Simulation summary

formula	symmetry	theory	result
monoclinic Tl5GaI6	C2/m, #12	r²SCAN+rVV10	EFG tensor eigenvalue Vzz for Ga 0.56 ×10²¹ V/m²; Ga-site field-gradient asymmetry parameter 0.00; magnitude of CQ(Ga) 2.33 MHz; highest pure quadrupole resonance frequency of gallium 1.16 MHz
orthorhombic CrFeB2	Amm2, #38	r2SCAN	EFG tensor eigenvalue Vzz for Cr -2.27 ×10²¹ V/m²; Cr-site field-gradient asymmetry parameter 0.17; magnitude of CQ(Cr) 8.23 MHz; highest pure quadrupole resonance frequency of chromium 4.14 MHz; EFG tensor eigenvalue Vzz for Fe -2.37 ×10²¹ V/m²; Fe-site field-gradient asymmetry parameter 0.43
triclinic C16H12FNO3	P-1, #2	r²SCAN+rVV10	EFG tensor eigenvalue Vzz for N -6.03 ×10²¹ V/m²; N-site field-gradient asymmetry parameter 0.31; magnitude of CQ(N) 2.98 MHz; highest pure quadrupole resonance frequency of nitrogen 2.47 MHz; EFG tensor eigenvalue Vzz for F 27.0 ×10²¹ V/m²; F-site field-gradient asymmetry parameter 0.23
trigonal MgS2O6F2	P-3, #147	r²SCAN+rVV10	EFG tensor eigenvalue Vzz for Mg 0.051 ×10²¹ V/m²; Mg-site field-gradient asymmetry parameter 0.00; magnitude of CQ(Mg) 0.248 MHz; highest pure quadrupole resonance frequency of magnesium 0.074 MHz; EFG tensor eigenvalue Vzz for S 8.02 ×10²¹ V/m²; S-site field-gradient asymmetry parameter 0.00
hexagonal MgNi6Si6	P6/mmm, #191	r2SCAN	EFG tensor eigenvalue Vzz for Mg -0.34 ×10²¹ V/m²; Mg-site field-gradient asymmetry parameter 0.00; magnitude of CQ(Mg) 1.62 MHz; highest pure quadrupole resonance frequency of magnesium 0.486 MHz; EFG tensor eigenvalue Vzz for Ni -4.51 ×10²¹ V/m²; Ni-site field-gradient asymmetry parameter 0.21
orthorhombic Li(NH3)I	Cmc21, #36	r²SCAN+rVV10	EFG tensor eigenvalue Vzz for Li -0.23 ×10²¹ V/m²; Li-site field-gradient asymmetry parameter 0.00; magnitude of CQ(Li) 0.223 MHz; highest pure quadrupole resonance frequency of lithium 0.111 MHz; EFG tensor eigenvalue Vzz for N -7.26 ×10²¹ V/m²; N-site field-gradient asymmetry parameter 0.02
orthorhombic Rh5Be6Zn	Immm, #71	r2SCAN	EFG tensor eigenvalue Vzz for Zn -3.32 ×10²¹ V/m²; Zn-site field-gradient asymmetry parameter 0.95; magnitude of CQ(Zn) 9.81 MHz; highest pure quadrupole resonance frequency of zinc 2.62 MHz
La2ZnSnO6	R-3	r2SCAN	EFG tensor eigenvalue Vzz for La 15.6 ×10²¹ V/m²; La-site field-gradient asymmetry parameter 0.00; magnitude of CQ(La) 77.5 MHz; highest pure quadrupole resonance frequency of lanthanum 16.6 MHz; EFG tensor eigenvalue Vzz for Zn 1.38 ×10²¹ V/m²; Zn-site field-gradient asymmetry parameter 0.00
K2CaZn2O4	C2/m	r2SCAN	EFG tensor eigenvalue Vzz for K -0.72 ×10²¹ V/m²; K-site field-gradient asymmetry parameter 0.16; magnitude of CQ(K) 1.05 MHz; highest pure quadrupole resonance frequency of potassium 0.529 MHz; EFG tensor eigenvalue Vzz for Ca 6.60 ×10²¹ V/m²; Ca-site field-gradient asymmetry parameter 0.31
trigonal KTlUI6	P-31c, #163	r²SCAN+U	EFG tensor eigenvalue Vzz for I 14.5 ×10²¹ V/m²; I-site field-gradient asymmetry parameter 0.76; magnitude of CQ(I) 241 MHz; highest pure quadrupole resonance frequency of iodine 66.3 MHz
orthorhombic Pd5ZnIn2	Pbam, #55	r2SCAN	EFG tensor eigenvalue Vzz for Zn 3.73 ×10²¹ V/m²; Zn-site field-gradient asymmetry parameter 0.57; magnitude of CQ(Zn) 11.0 MHz; highest pure quadrupole resonance frequency of zinc 3.12 MHz; EFG tensor eigenvalue Vzz for In 2.17 ×10²¹ V/m²; In-site field-gradient asymmetry parameter 0.15
monoclinic Ba4InBi	C2/c, #15	r2SCAN	EFG tensor eigenvalue Vzz for In 16.7 ×10²¹ V/m²; In-site field-gradient asymmetry parameter 0.09; magnitude of CQ(In) 311 MHz; highest pure quadrupole resonance frequency of indium 51.9 MHz; EFG tensor eigenvalue Vzz for Bi 15.9 ×10²¹ V/m²; Bi-site field-gradient asymmetry parameter 0.41
rhombohedral Ga3O3(PO4)	R3m, #160	r2SCAN	EFG tensor eigenvalue Vzz for Ga -5.85 ×10²¹ V/m²; Ga-site field-gradient asymmetry parameter 0.23; magnitude of CQ(Ga) 24.2 MHz; highest pure quadrupole resonance frequency of gallium 12.2 MHz; EFG tensor eigenvalue Vzz for P 2.24 ×10²¹ V/m²; P-site field-gradient asymmetry parameter 0.00
cubic Ga4As3N	P-43m, #215	r2SCAN	EFG tensor eigenvalue Vzz for Ga 0.47 ×10²¹ V/m²; Ga-site field-gradient asymmetry parameter 0.00; magnitude of CQ(Ga) 1.95 MHz; highest pure quadrupole resonance frequency of gallium 0.975 MHz; EFG tensor eigenvalue Vzz for As -8.11 ×10²¹ V/m²; As-site field-gradient asymmetry parameter 0.00
tetragonal InSn3	I4/mmm, #139	r2SCAN	EFG tensor eigenvalue Vzz for In -3.40 ×10²¹ V/m²; In-site field-gradient asymmetry parameter 0.00; magnitude of CQ(In) 63.5 MHz; highest pure quadrupole resonance frequency of indium 10.6 MHz
cubic BiIrSe	P213, #198	r2SCAN	EFG tensor eigenvalue Vzz for Bi 97.7 ×10²¹ V/m²; Bi-site field-gradient asymmetry parameter 0.00; magnitude of CQ(Bi) 997 MHz; highest pure quadrupole resonance frequency of bismuth 166 MHz; EFG tensor eigenvalue Vzz for Se -1.34 ×10²¹ V/m²; Se-site field-gradient asymmetry parameter 0.00